{"compound": "AgMg2ScS4", "space_group": "P2/m", "method": "r2SCAN", "modulus of rigidity (G) [GPa]": 41, "Young's modulus of elasticity [GPa]": 106}